With r2SCAN, we obtain for tetragonal Hf3Zr4TiO16 (I-4m2) a unit cell volume of 527.0 Å³ and a number of formula units Z of 2. With MACE-MPA-0 (machine-learned potential), we obtain for cubic LiRhCuBi (F-43m) a unit-cell volume (Z = 4) of 261.0 Å³ and a volume per atom of 16.31 Å³. Calculations on La3SnN2 (Pmmn) with r2SCAN+rVV10 yield a cell volume V of 298.3 Å³ and a number of atoms in the cell of 12. Calculations on triclinic Ba3Sr2V5O14 (P1) with PBE+U yield a unit cell volume of 349.7 Å³ and a number of atoms in the cell of 24. Calculations on hexagonal Ga4SbP3 (P63mc) with GFN1-xTB (tight binding) yield a volume of the conventional unit cell of 381.8 Å³ and a number of formula units Z of 2. Calculations on cubic LiMg2Ag (Fm-3m) with PBE yield a cell volume (16 atoms) of 297.9 Å³. Calculations on C16 Zr2Ni (I4/mcm) with r2SCAN yield a unit-cell volume of 219.2 Å³ and a number of atoms in the cell of 12. With PBEsol, we obtain for beta-TiPt a volume of the unit cell of 31.03 Å³ and a number of formula units Z of 1. Calculations on hexagonal Y2B2Cl (P-6m2) with PBE yield a unit cell volume (5 atoms) of 78.70 Å³. Calculations on Ba3ZnN2O (P4/mmm) with r2SCAN yield a volume of the unit cell of 154.7 Å³ and a number of formula units Z of 1. With MACE-MPA-0 (machine-learned potential), we obtain for ZnSe (Fm-3m) a unit cell volume (8 atoms) of 153.9 Å³. Calculations on cubic InBSF4 (F-43m) with PET-MAD-S 1.6 (machine-learned potential) yield a conventional cell volume (28 atoms) of 353.6 Å³. With PET-OMat-S (machine-learned potential), we obtain for tetragonal perovskite SrRuO3 (I4/mcm) a cell volume (Z = 4) of 248.3 Å³. Calculations on skutterudite PrRu4As12 with r2SCAN yield a unit cell volume of 623.2 Å³ and a number of atoms in the cell of 34. With HSE06, we obtain for monoclinic Cd3ZnSe3Te (Pm) a unit-cell volume of 231.7 Å³ and a number of formula units Z of 1. With r2SCAN, we obtain for W2Mo2GeSi7 (P4mm) a volume of the unit cell (12 atoms) of 163.3 Å³ and a volume per atom of 13.61 Å³. Calculations on corundum-type V2O3 with PET-OMat-S (machine-learned potential) yield a volume of the unit cell (hexagonal axes) of 321.8 Å³, a number of formula units Z of 6 and a volume per atom of 10.73 Å³. Calculations on tetragonal CaAu2ZrSe4 (I-4m2) with PET-OMAD-S (machine-learned potential) yield a cell volume of 366.2 Å³, a number of formula units Z of 2 and a volume per atom of 22.89 Å³. Calculations on NaCl-type CsCl with PBE yield a conventional cell volume (8 atoms) of 353.4 Å³. Calculations on cubic WGaCl6 (F-43m) with PBEsol yield a volume of the conventional unit cell of 849.8 Å³, a number of atoms in the cell of 32 and a volume per atom of 26.56 Å³. With AM05, we obtain for rhombohedral InAl4AsSb4 (R3m) a volume of the conventional unit cell (hexagonal axes) of 882.7 Å³ and a number of formula units Z of 3. With HSE06, we obtain for Mg3SiO (P4/mbm) a volume of the unit cell of 146.8 Å³ and a number of atoms in the cell of 10. With r2SCAN+rVV10, we obtain for monoclinic MnTiS4 (P2/m) a cell volume of 112.3 Å³ and a number of formula units Z of 1. Calculations on monoclinic Cs6AuBr3F2 (C2/m) with r2SCAN+rVV10 yield a cell volume V of 923.3 Å³ and a number of atoms in the cell of 24.